At the DFT-HSE06 level, tetragonal ClCuK4O15V5 in P4, #75 shows a calculated smallest direct gap of 2.32 eV. According to r2SCAN with HSE06 band edges, a missing aluminum atom (V_Al) in monoclinic Al2CaO6Si in Cc, #9 (site 4a at 0.01 0.41 0.52) has a zero-phonon energy for electron capture at a centre of charge -2 of 3.17 eV, a lattice relaxation energy for electron capture by the -2 charge state of 1.21 eV, an avg. phonon energy (e⁻ capture at q = -2) of 72 meV, a Huang–Rhys factor (lower bound) for electron capture in the -2 charge state of 16.7, a classical activation energy for non-radiative electron capture by a centre of charge -2 of 0.79 eV and a luminescence band maximum for radiative capture of an electron by the defect with charge -2 of 1.96 eV. According to DFT-r2SCAN, Hf2ZrGaN in Cmcm has a PDOS(E_F) of hafnium 5d orbitals per eV per atom of Hf of 0.70, a PDOS(E_F) of zirconium 4d orbitals per eV per atom of Zr of 0.68, a PDOS(E_F) of gallium 4s orbitals per eV per atom of Ga of 0.015, a PDOS(E_F) of gallium 4p orbitals per eV per atom of Ga of 0.16 and a PDOS(E_F) of nitrogen 2p orbitals per eV per atom of N of 0.048. At the PBEsol+DMFT level, cubic Ni2O4Sn in Fd-3m, #227 (on the lattice of Ni2GeO4) shows a maximum dynamically screened moment of a d shell in the paramagnetic state of 1.837 μ_B and a largest instantaneous d-shell moment m_inst of 1.882 μ_B. At the DFT-HSE06 level, tetragonal NbO4Si in I4_1/amd, #141 shows a magnitude of the largest Nb magnetic moment within atomic spheres of 0.56 μ_B. At the DFT-r2SCAN level, SrVO3Cl in Pnma shows an enthalpy of formation of -2.84 eV per atom. At the Boltzmann equation in PET-OMat, on a structure that the potential relaxed and DFT didn't level, tetragonal Mg3NiO4 in P4/mmm, #123 (temperature: 300, grain: 20) shows an orientationally averaged κ_ph at T = 300 K from the BTE with MLIP force constants of 24.54 W m-1 K-1, a lattice thermal conductivity along the most conductive direction at 300 K from the Boltzmann transport equation with a machine-learned potential of 26.27 W m-1 K-1, a lowest principal lattice thermal conductivity (LTC) at 300 K from a phonon BTE calculation with a machine learning potential (MLP) of 21.07 W m-1 K-1, an anisotropy factor κ_lat(max)/κ_lat(min) at T = 300 K from the BTE with MLIP force constants of 1.25, a directionally averaged lattice thermal conductivity κ_L of the isotopically pure crystal at 300 K from the phonon BTE with an ML potential of 25.82 W m-1 K-1 and a mean relative phonon linewidth at 300 K (BTE, machine-learning potential) of 1.16 %. At the DFT-r2SCAN level, Cl on O's site next to Zn on Cu's site in Cu2O in Pn-3m (remark: the host may rearrange around Cl_O–Zn_Cu(-1)) shows a (-1/0) thermodynamic transition level above the valence band edge of 0.57 eV. At the DFT-r2SCAN level, AgScW2O8 in C2/c (at 300 K) shows a median group speed of heat-carrying modes in the direction of best heat conduction of 2.0 km s⁻¹ and a median phonon lifetime (heat-carrying modes, κ_max direction) of 8.9 ps. At the DFT-r2SCAN level, Mn2C in I41/amd shows a magnetic moment of 0.00 μB per atom. According to DFT-r2SCAN, monoclinic Ga2S3 in Cm, #8 has a binding energy E_b of the Frohlich hole polaron of 78 meV and a binding energy E_b of the Frohlich electron polaron of 33 meV. At the r2SCAN+rVV10 level, C12H16CaN12O16Rb2 in C2/m shows a DOS effective mass m_d* of the conduction band of 4.7 m_0, a CB effective density of states at 300 K of 2.6e+20 per cm³, an energy distance from the lowest conduction band to the next of 0.02 eV, a hole effective mass m_h* of 23 m_0, a valence-band density-of-states effective mass of 18 m_0 and a N_v at 300 K of 1.9e+21 per cm³.